DFT results

TiGeO4 [I41/amd] by PET-OMat-S+D3(BJ) (machine-learned potential) => volume 10.6 Å³/atom
RbAg2RhF6 [R-3], -0.8% biaxial strain in the (11-20) plane by SevenNet-l3i5 (machine-learned potential) => volume 17.4 Å³/atom